Computed values

Compound & Symmetry & Method & Result \\
\hline
InAl$_{3}$P$_{3}$N & Pmm2 & rev-vdW-DF2 & unit-cell volume (8 atoms) 150.2 Å³ \\
Cs$_{2}$GeTe$_{3}$O$_{12}$ & R$\bar{3}$m & r2SCAN & unit-cell volume (hexagonal axes) 764.6 Å³; number of atoms in the cell 54 \\
Hf$_{3}$Ti$_{2}$Ge$_{3}$ & P6$_{3}$/mcm & r2SCAN & unit-cell volume 280.8 Å³; number of atoms in the cell 16 \\
HfTi$_{4}$S$_{5}$Se$_{5}$ & P3m1 & PBE+D3(BJ) & unit-cell volume 298.4 Å³; number of formula units Z 1 \\
CaGe2As2 & R-3m & r²SCAN+rVV10 & unit-cell volume (hexagonal axes, 15 atoms) 332.6 Å³ \\
ScInAlN$_{3}$ & C2/c & PBEsol & unit-cell volume (24 atoms) 258.1 Å³ \\
ordered Ir$_{2}$NiPdGe$_{1.5}$Si$_{2.5}$ & Pm & PBEsol & unit-cell volume 226.4 Å³; number of atoms in the cell 16; volume per atom 14.15 Å³ \\
PtPdTe$_{2}$S$_{2}$ & P2/m & PET-OMat-S (machine-learned potential) & unit-cell volume 137.3 Å³; number of formula units Z 1 \\
ordered Ba$_{0.5}$Sr$_{0.5}$NbO$_{3}$ & P4/mmm & r2SCAN & unit-cell volume (10 atoms) 134.7 Å³ \\
MgZr3Zn4 & I4/mmm & r2SCAN & unit-cell volume 286.2 Å³; number of atoms in the cell 16 \\
Ta$_{2}$O$_{5}$ & Cmmm & r2SCAN & unit-cell volume (Z = 2) 194.0 Å³ \\
Cu2AuZn & I-4m2 & r2SCAN & unit-cell volume 108.2 Å³; number of formula units Z 2; volume per atom 13.53 Å³ \\
LiVSi2O6 & C2/c & r²SCAN+U & unit-cell volume (40 atoms) 415.6 Å³ \\
NiSi & Pmmn & r2SCAN & unit-cell volume (4 atoms) 45.28 Å³; volume per atom 11.32 Å³ \\
K$_{2}$GeMoN$_{4}$ & I$\bar{4}$ & MACE-MPA-0 (machine-learned potential) & unit-cell volume 277.5 Å³; number of formula units Z 2 \\
K16Sr2Mg9NF35 & Imm2 & r²SCAN+rVV10 & unit-cell volume (Z = 2) 1830 Å³; volume per atom 14.52 Å³ \\
LuGa$_{3}$Al$_{2}$ & P$\bar{3}$m1 & r²SCAN-L & unit-cell volume 107.2 Å³; number of atoms in the cell 6; volume per atom 17.86 Å³ \\
MnCo$_{2}$Pb & Fm$\bar{3}$m & r2SCAN & unit-cell volume (16 atoms) 225.1 Å³ \\
tetragonal LaSeF & - & r2SCAN & unit-cell volume 123.5 Å³; number of formula units Z 2 \\
V$_{2}$CrFe & Fm$\bar{3}$m & HSE06 & unit-cell volume 185.6 Å³; number of formula units Z 4 \\
LaGa$_{2}$Ge$_{2}$ & I4/mmm & PBE & unit-cell volume (Z = 2) 219.8 Å³; volume per atom 21.98 Å³ \\
HfZrCo$_{6}$B & P4mm & PET-OMat-S (machine-learned potential) & unit-cell volume (9 atoms) 108.3 Å³; volume per atom 12.03 Å³ \\
PbHgSeTe & P3m1 & PET-OMAD-S (machine-learned potential) & unit-cell volume 143.4 Å³; number of formula units Z 1; volume per atom 35.86 Å³ \\
Pd & Fm$\bar{3}$m & PBEsol & unit-cell volume (4 atoms) 58.20 Å³ \\